Be2CdZnSe2S2 (C2) by r²SCAN → ρ 4.431 g cm⁻³, average nearest-neighbor distance 2.254 angstrom, lattice constant a 12.17 angstrom, length of lattice vector b 5.333 angstrom, c-axis lattice parameter 5.350 angstrom, conventional unit cell angle β 115.6 deg